DFT results

Ba2Sr4Ge3N4 (Ccce), temperature: 300, bands: hse06 | Boltzmann transport with scattering in proportion to the density of states (r2SCAN's bands fitted to HSE06's, with spin-orbit coupling) | Seebeck coefficient without doping at 300 K, with scattering in proportion to the density of states: 200 μV/K